Crystal, Symmetry, Method, Result
Hg2PbSeTe2, P3m1, PBEsol, unit cell volume (6 atoms) 214.3 Å³; volume per atom 35.71 Å³
CsRbF2, P4/mmm, PBE+D3(BJ), unit cell volume 102.4 Å³; number of formula units Z 1
PbSe, I4/mmm, rVV10, unit cell volume (4 atoms) 121.6 Å³
La4AsS7, P-4m2, HISS, unit cell volume (12 atoms) 272.1 Å³; volume per atom 22.68 Å³
ZnCs3Br5, I4/mcm, PBEsol, unit cell volume (36 atoms) 1363 Å³; volume per atom 37.85 Å³
AlPt2Hf2Sb, I-42d, N12, unit cell volume (Z = 4) 476.8 Å³
Cu2TiO4, P2, r²SCAN, unit cell volume 739.2 Å³; number of formula units Z 10; volume per atom 10.56 Å³
TiNbS3Te, P3m1, HSE06+D3(BJ), unit cell volume (Z = 1) 117.6 Å³
Nb2TiZrO6N2, P-1, r²SCAN, unit cell volume 260.6 Å³; number of atoms in the cell 24; volume per atom 10.86 Å³
BeBa2As2, Cmc21, PBEsol, unit cell volume (Z = 4) 588.6 Å³; volume per atom 29.43 Å³
Hg2Cd3STe4, P1, HSE06, unit cell volume 331.5 Å³; number of formula units Z 1
CoLa2SiO6, P4/mmm, PET-OMat-S (machine-learned potential), unit cell volume (10 atoms) 112.0 Å³; volume per atom 11.20 Å³
Ga4TeSe2S, Cm, rVV10, unit cell volume 421.9 Å³; number of atoms in the cell 16; volume per atom 26.37 Å³
AlAg, Pmmn, r²SCAN, unit cell volume (4 atoms) 65.29 Å³
Zn3Ag, I4/mmm, HSE06, unit cell volume (Z = 2) 123.0 Å³
dysprosium gallium garnet (Ga5Dy3O12), -, revPBE, unit cell volume 1950 Å³; number of atoms in the cell 160
Sn2W2S3Se5, P3m1, PBE+D3(BJ), unit cell volume (12 atoms) 253.4 Å³; volume per atom 21.11 Å³
Mg5S2Se2Te, I-4m2, PBE, unit cell volume 531.7 Å³; number of formula units Z 2
WSc5YO12, P1, r²SCAN, unit cell volume 222.4 Å³; number of atoms in the cell 19
ScHfRu2, P4/mmm, PBE, unit cell volume (4 atoms) 67.19 Å³
MoLa2O6, P21/c, r²SCAN, unit cell volume (Z = 2) 228.4 Å³; volume per atom 12.69 Å³
CoRu3GeSi3, R3, PBEsol, "unit cell volume (hexagonal axes, 24 atoms) 305.5 Å³"
cubic perovskite HfSrO3, -, vdW-DF-C09, unit cell volume 69.20 Å³; number of formula units Z 1
AlGaO3, R32, LDA, "unit cell volume (hexagonal axes, Z = 6) 267.6 Å³; volume per atom 8.921 Å³"
Cd3SSeTe, Imm2, PBEsol, unit cell volume 345.5 Å³; number of formula units Z 2; volume per atom 28.79 Å³
AlGa4NAs4, I-4m2, r2SCAN+D3(BJ), unit cell volume (Z = 2) 396.4 Å³; volume per atom 19.82 Å³
AgCaSb, Pnma, r²SCAN, unit cell volume (Z = 4) 299.6 Å³
BiHg2Br, P3m1, PBEsol+D3(BJ), unit cell volume (4 atoms) 120.9 Å³; volume per atom 30.22 Å³
SnGeO2, P21, rev-vdW-DF2, unit cell volume 131.5 Å³; number of atoms in the cell 8
MoSc3N4, P2/c, PBEsol, unit cell volume (Z = 2) 169.9 Å³
CuY9Cs5As3Se12, P321, r2SCAN+rVV10, unit cell volume 1814 Å³; number of atoms in the cell 60
MoSnSSe3, P3m1, PBE+D3(BJ), unit cell volume (Z = 1) 128.4 Å³